First-principles data

ScB3N4 [P-43m, #215]; HSE06; volume of the conventional unit cell (Z = 1) 61.94 Å³
SnCdSeO6 [P312, #149]; MACE-MPA-0 (machine-learned potential); cell volume 114.2 Å³; number of atoms in the cell 9
Rb2PtS2 [Immm]; LDA; volume of the unit cell 244.4 Å³; number of formula units Z 2; volume per atom 24.44 Å³
La2ScInO6 [P21/c]; PBE; volume of the unit cell 282.5 Å³; number of atoms in the cell 20
Ru3WNb2Ti2 [P4/mmm, #123]; MACE-MPA-0 (machine-learned potential); volume of the conventional unit cell 125.3 Å³; number of formula units Z 1
NiPtCu6 [Fm-3m]; RPBE; unit cell volume 409.0 Å³; number of formula units Z 4; volume per atom 12.78 Å³
ZnFe3Hf4 [P4/mmm, #123]; r2SCAN; unit cell volume 126.7 Å³; number of atoms in the cell 8
PbSi3CGe3 [R3m, #160]; HSE06; unit cell volume (hexagonal axes, Z = 3) 493.1 Å³
GaSiS [R-3m, #166]; r2SCAN+rVV10; unit-cell volume (hexagonal axes, 18 atoms) 382.7 Å³
Nb3CN2 [Cm, #8]; PET-OMAD-S (machine-learned potential); volume of the conventional unit cell 130.3 Å³; number of atoms in the cell 12; volume per atom 10.85 Å³
Cd2MgBa2As4 [C2/m, #12]; r2SCAN+rVV10; unit-cell volume (18 atoms) 481.7 Å³
CaBi2O9P2 [Pnma, #62]; r2SCAN; unit-cell volume (56 atoms) 791.3 Å³
CrFeSr2O6 [P1, #1]; r2SCAN+U; volume of the conventional unit cell 115.4 Å³; number of atoms in the cell 10
VFeCoZn [F-43m]; r2SCAN; volume of the unit cell (16 atoms) 190.2 Å³
CsRbAs2S4 [C2]; r2SCAN+rVV10; unit cell volume 517.3 Å³; number of formula units Z 2
C15 Zn2Hf [Fd-3m, #227]; r2SCAN+D4; unit cell volume 384.0 Å³; number of atoms in the cell 24
Ga2Co2Sr [P4/nmm, #129]; MACE-MPA-0 (machine-learned potential); unit cell volume (10 atoms) 178.0 Å³
Ga2AuPdMg2Li2 [P-4m2, #115]; r2SCAN; volume of the unit cell 123.8 Å³; number of atoms in the cell 8
Al4Ag3 [I4/mmm, #139]; PBEsol; cell volume V 227.5 Å³; number of formula units Z 2; volume per atom 16.25 Å³
Zn2MoZr3 [Cmmm, #65]; SevenNet-0 (machine-learned potential); unit cell volume (12 atoms) 225.0 Å³
Ca9Y2O12 [C2/m]; HSE06; unit cell volume 1328 Å³; number of atoms in the cell 92
ordered In0.5Ga0.5As [F-43m, #216]; HSE06; unit cell volume 1645 Å³; number of atoms in the cell 64; volume per atom 25.71 Å³
Ti3Ta [Fm-3m, #225]; LDA (remark: doubtful); volume of the conventional unit cell (Z = 4) 257.5 Å³
CdCoSb4 [P21/c, #14]; WC; cell volume V (Z = 2) 281.1 Å³
ThLaTe2Cl3 [Cmcm, #63]; r2SCAN+rVV10; conventional cell volume 796.0 Å³; number of formula units Z 4
TlSbO3 [R-3, #148]; r2SCAN; unit cell volume (hexagonal axes, Z = 6) 548.7 Å³; volume per atom 18.29 Å³
TiP [I41md, #109]; PBEsol; conventional cell volume (8 atoms) 120.6 Å³
WC-type VN; rev-vdW-DF2; unit cell volume (Z = 1) 17.06 Å³
Al10NbW [P312, #149]; r2SCAN+rVV10; unit-cell volume 185.3 Å³; number of atoms in the cell 12
Mn2Fe3TiP6O24 [P1, #1]; r2SCAN+U; conventional cell volume 437.8 Å³; number of formula units Z 1
zinc-blende CdSe [F-43m]; SevenNet-0 (machine-learned potential); conventional cell volume 239.7 Å³; number of atoms in the cell 8
Sn6PTe3Se2 [C2/m, #12]; r2SCAN+rVV10; volume of the unit cell (Z = 2) 671.0 Å³